Simulation summary

formula	space group	theory	cell volume (hexagonal axes, 30 atoms) [Å³]	volume per atom [Å³]
ordered GaP₀.₈As₀.₂	R3m	HSE06	626.6	20.89